DFT results

r2SCAN+rVV10 with HSE06 band edges predicts that Ba2In2O5(100) (Ima2) covered by CaMg2As2(10-11) (P-3m1) has a valence-band edge of CaMg2As2 above that of Ba2In2O5 of 0.898 eV and a conduction-band edge of CaMg2As2 above that of Ba2In2O5 of 0.561 eV. r2SCAN+rVV10 predicts that trigonal SrEuAu2Sb2 in P-3m1 has an ε_2 at 3 eV excluding the intraband (Drude) term of 11 and an ε_2 at 5 eV excluding the intraband (Drude) term of 7.0. DFT-r2SCAN predicts that tetragonal Zr2CrZn in P4/mmm has a lightness in the CIE L*a*b* color space of 77, a CIE 1976 a* coordinate of 1, a CIELAB b* (+ yellow, − blue) of 2 and a CIE 1976 a,b chroma of 2. DFT-r2SCAN gives tetragonal LaNi4In6 in I-42m an elastic stiffness C11 of 187 GPa, an elastic stiffness C12 of 36.9 GPa, an elastic stiffness C13 of 55.3 GPa, an elastic stiffness C33 of 177 GPa, an elastic stiffness C44 of 53.8 GPa and an elastic stiffness C66 of 36.8 GPa. DFT-r2SCAN gives La2Ni9Al16 in Immm a first-neighbor distance r(Ni–Al) of 2.35 angstrom and a first-neighbor distance r(La–Ni) of 3.18 angstrom. r2SCAN+rVV10 with HSE06 band edges predicts that Fm-3m ZrO2(110) on Pnnm OsP2(010) has a valence-band edge of ZrO2 above that of OsP2 of -2.57 eV and a conduction-band edge of ZrO2 above that of OsP2 of 1.04 eV. r2SCAN+rVV10 predicts that monoclinic Sr2ScHfAs4 in P2/m has a lightness in the CIE L*a*b* color space of 67, a CIE 1976 a* coordinate of -4, a CIELAB b* (+ yellow, − blue) of 7 and a CIE 1976 a,b chroma of 8. DFT-r2SCAN gives Nb9Mo7 in Pm-3m an elastic stiffness C11 of 369 GPa, an elastic stiffness C12 of 143 GPa and an elastic stiffness C44 of 49.8 GPa. r2SCAN+rVV10 gives a-Ge20Se30Si50 (remark: a learned potential made the glass) a dens. of 3.65 g/cm^3. DFT-r2SCAN predicts that cubic Ra2YbNbO6 in Fm-3m has a magnetic moment per atom of 0.10 μB per atom. r2SCAN+rVV10 shifted to the HSE06 gap predicts that HfMo2O8 in P-31c has a refractive index n (λ → ∞) of 2.04, an electronic dielectric constant of 4.14, a refractive index at 589 nm of 2.09, a zero-frequency electronic birefringence Δn(0) of 0.052, an optical birefringence at 589 nm of 0.056 and an Abbe number V_d of 26. r2SCAN+SOC gives LiGe in I41/a (remark: The undoped crystal's own electrons and holes change the coefficient by 10 μV/K or more up to 10²⁰ per cm³ at 300 K, up to 10²⁰ at 600 K and up to 10²⁰ at 900 K, and the second set's often at heavier doping and lower temperature too. Those values, of which some even have their sign reversed, hang on the overlap, and on giving electrons and holes the same relaxation time. r2SCAN can close a real gap. HSE06 gives these bands no gap) an intrinsic σ/τ along the a axis at room temperature of 30 ×10¹⁸ per Ω m s, an intrinsic σ/τ along the a axis at 600 K of 34 ×10¹⁸ per Ω m s, an intrinsic σ/τ along the a axis at 900 K of 40 ×10¹⁸ per Ω m s, an intrinsic c-axis conductivity per unit relaxation time (σ_c/τ) at room temperature of 25 ×10¹⁸ per Ω m s, an intrinsic c-axis conductivity per unit relaxation time (σ_c/τ) at T = 600 K of 30 ×10¹⁸ per Ω m s and an intrinsic c-axis conductivity per unit relaxation time (σ_c/τ) at T = 900 K of 38 ×10¹⁸ per Ω m s.